First-principles data

compound  space group  case  functional  remark  result
Li4In7AlGe4Sb4  R3m, rhombohedral  -  Meep, on r2SCAN+rVV10 with the gap of HSE06  -  wire-grid extinction ratio at 365 nm 58.8 dB; wire-grid transmittance at 365 nm 58 %
KNaRu2O8  C2/m  -  HSE06 hybrid DFT  -  sizes of the largest moments within atomic spheres (Ru) 0.39 μB; sizes of the largest moments within atomic spheres (O) 0.12 μB
RbZn(HSeO3)2Br  P2/c  -  r2SCAN meta-GGA  -  mean electron mass 1.40 m_e
Gd2OSeF2  P63/m  -  HSE06 hybrid DFT  -  calculated band gap 3.77 eV
Zr3Ga  P63/mmc, hexagonal  -  HSE06 hybrid DFT  without LO-TO splitting  top optical phonon 233 cm-1
BaCu2O2  I41/amd  +6.75% shear strain between [001] and [100]  r2SCAN meta-GGA  -  lowest optical phonon at the zone centre (negative if imaginary) 49.45 cm⁻¹; mean electronic relative permittivity 5.572; long-wavelength refractive index (mean over directions) 2.361
P42/mnm MgF2(101)/I-42d CuGaTe2(110) interface  -  -  r2SCAN+rVV10  -  work of separation 0.22 J/m²; shortest distance across 1.89 Å; interface dipole -0.15 eV
Na3FeO3  Cc  -  r2SCAN+U  -  shear modulus 29 GPa; Young's modulus 74 GPa
BaY2Se4  Cmcm  -  r2SCAN+rVV10 and r2SCAN  -  mean longitudinal polar phonon 24 meV
Ca3YAl8  P3m1  -  r2SCAN meta-GGA  -  plasma frequency 4.15 eV; rms Fermi velocity 5.39 ×10⁵ m/s; resistivity times mean free path 16.5 ×10⁻¹⁶ Ω m²; lowest plasma frequency 4.07 eV; highest plasma frequency 4.31 eV; resistivity times mean free path along best axis 15.1 ×10⁻¹⁶ Ω m²
KMgAs  P4/nmm, tetragonal  -  optB86b-vdW  -  volume 26.5 Å³/atom
WAg2Cu  I4/mmm, tetragonal  same cell size and shape as WRh2Cu  r2SCAN meta-GGA  -  calculated band gap 0.00 eV